Simulation summary

HSE06 run on scandium dioxide (ScO2) (space group C2/m), point defect Cl_O, site 4i at 0.4 0 0.55 (remark: further charges may be stable) finished: (+1/-1) charge transition level above the VBM = 2.87 eV, (+1/-1) charge transition level below the CBM = 2.44 eV